Simulation summary

Q: What does DFT (PBEsol) give for Ce3GaN (Pm-3m, #221)?
A: The unit cell volume is 108.1 Å³, the number of formula units Z is 1 and the volume per atom is 21.63 Å³.

Task: estimate the HSE06+D3 result for HgSe (Pnma).
Answer: unit cell volume 206.4 Å³, number of formula units Z 4 and volume per atom 25.80 Å³

Task: estimate the RPBE result for cadmium telluromolybdate (CdMoTeO6) (P-421m, #113) (remark: it relaxed far from the starting structure).
Answer: unit cell volume (18 atoms) 312.1 Å³

Task: estimate the DFT-LDA result for Rh2CdPb3 (Fmmm, #69).
Answer: unit cell volume (Z = 4) 535.4 Å³